First-principles data

[r2SCAN] YMg6Ag4 (P-6m2): bulk elastic modulus = 59 GPa
[r2SCAN] Sr4CuAuSb2 (#123): bulk elastic modulus = 39 GPa